First-principles data

Compound  Symmetry  Functional  Result
Zr3GeN  Cmcm  r²SCAN  ε2^inter(0.5 eV) 39; ε2^inter(0.75 eV) 34; ε2^inter(1 eV) 29; ε2^inter(1.25 eV) 28; ε2^inter(1.5 eV) 23; ε2^inter(2 eV) 17
Sn2Y5Ge2  Cmce  r²SCAN  ε2^inter(0.5 eV) 16; ε2^inter(0.75 eV) 24; ε2^inter(1 eV) 30; ε2^inter(1.25 eV) 21; ε2^inter(1.5 eV) 19; ε2^inter(2 eV) 13
CrVC2  R-3m  r²SCAN  ε2^inter(0.5 eV) 46; ε2^inter(0.75 eV) 47; ε2^inter(1 eV) 40; ε2^inter(1.25 eV) 32; ε2^inter(1.5 eV) 30; ε2^inter(2 eV) 29
Al7Ni4Ca3  C2/m  r²SCAN  ε2^inter(0.5 eV) 86; ε2^inter(0.75 eV) 62; ε2^inter(1 eV) 48; ε2^inter(1.25 eV) 31; ε2^inter(1.5 eV) 24; ε2^inter(2 eV) 18
AgCuPd2Mg4  R-3m  r²SCAN  ε2^inter(0.5 eV) 37; ε2^inter(0.75 eV) 26; ε2^inter(1 eV) 8.8; ε2^inter(1.25 eV) 4.3; ε2^inter(1.5 eV) 2.4; ε2^inter(2 eV) 3.3
GaAu5Ba2  I4mm  r²SCAN  ε2^inter(0.5 eV) 41; ε2^inter(0.75 eV) 36; ε2^inter(1 eV) 30; ε2^inter(1.25 eV) 18; ε2^inter(1.5 eV) 14; ε2^inter(2 eV) 14
Au2PdSb6  P-31m  r2SCAN+rVV10  ε2^inter(0.5 eV) 108; ε2^inter(0.75 eV) 71; ε2^inter(1 eV) 54; ε2^inter(1.25 eV) 45; ε2^inter(1.5 eV) 33; ε2^inter(2 eV) 30
Ga2Th  P6/mmm  r²SCAN  ε2^inter(3 eV) 20; ε2^inter(5 eV) 8.4
ZrZnGa  Pnma  r²SCAN  ε2^inter(3 eV) 16; ε2^inter(5 eV) 13
ZnCuTi  P-6m2  r²SCAN  ε2^inter(3 eV) 11; ε2^inter(5 eV) 13
Zn3AgY4  P4/mmm  r²SCAN  ε2^inter(0.5 eV) 39; ε2^inter(0.75 eV) 32; ε2^inter(1 eV) 23; ε2^inter(1.25 eV) 17; ε2^inter(1.5 eV) 19; ε2^inter(2 eV) 15
GaTa4Ge  P4/mcc  r²SCAN  ε2^inter(3 eV) 18; ε2^inter(5 eV) 9.8
SnZn2Te4  P-42m  r2SCAN+rVV10  ε2^inter(3 eV) 8.1; ε2^inter(5 eV) 12
IrHoGe  Pnma  r²SCAN  ε2^inter(3 eV) 14; ε2^inter(5 eV) 9.6
La2CCl  R-3m  r²SCAN  ε2^inter(3 eV) 3.6; ε2^inter(5 eV) 5.1
CuRuHf4  P4/mmm  r²SCAN  ε2^inter(3 eV) 18; ε2^inter(5 eV) 10
Y2Rh5InAl2  P4/mbm  r²SCAN  ε2^inter(3 eV) 9.4; ε2^inter(5 eV) 9.8
FeCo3  Fm-3m  r²SCAN  ε2^inter(3 eV) 17; ε2^inter(5 eV) 4.5
CuPtNi  Imm2  r²SCAN  ε2^inter(3 eV) 12; ε2^inter(5 eV) 5.1
Ga2Cu4MnMg  P4/mmm  r²SCAN  ε2^inter(3 eV) 17; ε2^inter(5 eV) 7.0
Bi3PdBa2  Pmm2  r2SCAN+rVV10  ε2^inter(3 eV) 8.6; ε2^inter(5 eV) 6.5
Ba2PdAuBi2  P-6m2  r2SCAN+rVV10  ε2^inter(3 eV) 8.5; ε2^inter(5 eV) 5.9
Ca5Si7  P-62m  r²SCAN  ε2^inter(3 eV) 15; ε2^inter(5 eV) 8.5
BaSr3Al8  R3m  r²SCAN  ε2^inter(3 eV) 11; ε2^inter(5 eV) 4.8
Sr2Au2Zn3  C2/m  r²SCAN  ε2^inter(0.5 eV) 54; ε2^inter(0.75 eV) 51; ε2^inter(1 eV) 42; ε2^inter(1.25 eV) 31; ε2^inter(1.5 eV) 20; ε2^inter(2 eV) 14
Sn2InAg5  I4/mmm  r²SCAN  ε2^inter(3 eV) 7.2; ε2^inter(5 eV) 4.0
CeSi5  Immm  r²SCAN  ε2^inter(0.5 eV) 72; ε2^inter(0.75 eV) 59; ε2^inter(1 eV) 55; ε2^inter(1.25 eV) 40; ε2^inter(1.5 eV) 35; ε2^inter(2 eV) 29
ZrMoFe4  F-43m  r²SCAN  ε2^inter(3 eV) 18; ε2^inter(5 eV) 9.7
Au12In3Ga  P4/mmm  r²SCAN  ε2^inter(3 eV) 7.2; ε2^inter(5 eV) 5.1
Sn2Pd5Y  Immm  r²SCAN  ε2^inter(3 eV) 14; ε2^inter(5 eV) 7.1
RuCr2V  F-43m  r²SCAN  ε2^inter(0.5 eV) 62; ε2^inter(0.75 eV) 53; ε2^inter(1 eV) 29; ε2^inter(1.25 eV) 32; ε2^inter(1.5 eV) 40; ε2^inter(2 eV) 38
Cu2Rh7Y3  R-3m  r²SCAN  ε2^inter(0.5 eV) 92; ε2^inter(0.75 eV) 80; ε2^inter(1 eV) 69; ε2^inter(1.25 eV) 51; ε2^inter(1.5 eV) 41; ε2^inter(2 eV) 26